HfFeIrSn (space group F-43m)
functional: DFT (r2SCAN)
unscreened free-carrier plasma energy ħω_p: 3.02 eV
position of the lowest plasmon resonance: 19.56 eV
solar absorptance α_s (opaque): 53 %
T_lum (film thickness 10 nm): 33 %
average imaginary part of the interband relative permittivity (800–2500 nm): 24

tetragonal Cr2 Fe5 Ni1 (space group I4/mmm)
functional: DFT (PBEsol)
remark: doubtful
magnetization M: 0.52 Bohr magnetons per atom

CaAg2P4O12 (space group P4/nbm)
functional: DFT (r2SCAN)
P-site V_zz: -7.82 ×10²¹ V/m²
quadrupole asymmetry parameter for phosphorus: 0.65

Ga2 O3, migration of the Mg interstitial, β-phase, doubly positive
functional: DFT (r2SCAN)
remark: this method missed its lab check
migration energy E_m parallel to [0 1 0]: 0.62 eV

orthorhombic Au2 Ir1 Sn6 (space group Immm)
functional: DFT (r2SCAN)
Ir 5d partial density of states at the Fermi level per eV per Ir atom: 0.51
Au 5d partial density of states at the Fermi level per eV per Au atom: 0.12
Sn 5s partial density of states at the Fermi level per eV per Sn atom: 0.13
Sn 5p partial density of states at the Fermi level per eV per Sn atom: 0.35

tetragonal ordered AlP0.8As0.2 (space group I-4m2), under uniaxial strain of -1.2% in the [100] direction
functional: PET-OMAD-S (machine-learned potential)
cell volume per atom: 20.8 A^3/atom

orthorhombic Ag3 Co4 Ru1 (space group Pmmm)
functional: PBEsol+DMFT
max. long-lived d moment (PM state): 1.676 Bohr magnetons
largest unscreened (instantaneous) d-shell local moment: 1.873 Bohr magnetons
mass enhancement factor: 5.022

Ni3Cu (space group Pm-3m), neutral Ni vacancy, Ni-rich
functional: DFT (r2SCAN)
E_f (unrelaxed): 1.46 eV
total moment difference (final − initial): -0.3 Bohr magnetons